Simulation summary

Q: What does r²SCAN give for Sc5ZrAl6 in Immm?
A: The Sc 3d partial density of states at the Fermi level per eV per Sc atom is 0.64, the Zr 4d partial density of states at the Fermi level per eV per Zr atom is 0.99 and the Al 3p partial density of states at the Fermi level per eV per Al atom is 0.091.

Q: What does r²SCAN give for VCoNiAl in F-43m?
A: The average net Bader charge per V atom is 1.00 e, the average net Bader charge per Co atom is -1.30 e, the average net Bader charge per Ni atom is -1.48 e and the average net Bader charge per Al atom is 1.78 e.

Task: estimate the r²SCAN result for Ca4RhZn in C2/c.
Answer: elastic stiffness constant C44 11.3 GPa, elastic stiffness constant C55 10.9 GPa, elastic stiffness constant C66 5.1 GPa, elastic stiffness constant C15 6.3 GPa, elastic stiffness constant C25 4.3 GPa and elastic stiffness constant C35 -5.0 GPa

Q: What does r²SCAN give for ScAlN2 in Pmc2_1?
A: The elastic stiffness constant C44 is 115 GPa, the elastic stiffness constant C55 is 96.4 GPa and the elastic stiffness constant C66 is 27.9 GPa.